Computed values

crystal; symmetry; system; method; remark; surface energy per unit area [J m-2]; observed
DyBeSi; P63/mmc; (10-13) surface; r²SCAN; -; 1.8; -
Li5Nd4LuSe2S8; R-3m; (0001) surface, another cut; r²SCAN; may be polar; 1.0; -
FeB-type TiSi; -; (010)-oriented surface, 3.6 Å slab; LDA; doubtful: it includes the strain energy of another functional's geometry; 2.3; -
Ca2ZnSi2O7; P-421m; (001) surface; r²SCAN; -; 1.1; -
hexagonal ZnSe; -; (10-10)-oriented surface, 7.0 Å slab; LDA; doubtful: it includes the strain energy of another functional's geometry; 0.5; ZnSe (F-43m): surface energy = 0.6 J/m² ((110) face, fracture energy, fracture experiments)
cubic BaPdAs; P213, #198; (110)-oriented surface; r²SCAN; -; 0.7; -
cubic Nb6SnBi; Pm-3, #200; (210)-oriented surface; PBEsol; -; 2.1; -
hexagonal CaCuAs; P63/mmc, #194; (0001)-oriented surface; r2SCAN+rVV10; -; 1.3; -
orthorhombic Pd4P; Cmmm, #65; (100)-oriented surface; r²SCAN; -; 1.4; -
CuPt-ordered In0.5Ga0.5As; -; (11-20)-oriented surface, 8.4 Å slab; TPSS; doubtful: it includes the strain energy of another functional's geometry; 0.4; -
Sr2AuO2I; R-3m; (0001) surface; r2SCAN+rVV10; -; 0.5; -
monoclinic FeNiGeSi; P21, #4; (100)-oriented surface, 13.6 Å slab; PBE+rVV10L; doubtful: it includes the strain energy of another functional's geometry; 1.5; -